Simulation summary

| formula | functional | result |
|---|---|---|
| SrHf0.75Zr0.25O3/PbTi0.75Hf0.25O3, pseudomorphic on PbTi0.75Hf0.25O3(001) | a dielectric-dependent hybrid + SOC | hole barrier from the first layer into the second -1.38 eV; computed first layer's gap 6.16 eV; computed second layer's gap 2.51 eV |
| LaScO3/SrSnO3 on LaScO3(001) | a dielectric-dependent hybrid + SOC | hole barrier from the first layer into the second 0.590 eV; computed first layer's gap 6.17 eV; computed second layer's gap 4.25 eV |
| LaY0.5Sc0.5O3/Ba0.5Sr0.5Hf0.25Ti0.75O3, pseudomorphic on YLuO3(001) | a dielectric-dependent hybrid + SOC | hole barrier from the first layer into the second -0.263 eV; computed first layer's gap 6.64 eV; computed second layer's gap 3.41 eV |
| Sn0.125Ge0.875/Ge0.375Si0.625, pseudomorphic on Ge0.96875Sn0.03125(001) | HSE06 + SOC | hole barrier from the first layer into the second 0.526 eV; computed second layer's gap 0.517 eV |
| CaSnO3/KTaO3, pseudomorphic on CaSnO3(001) | a dielectric-dependent hybrid + SOC | hole barrier from the first layer into the second -0.584 eV; computed first layer's gap 4.986 eV; computed second layer's gap 3.811 eV |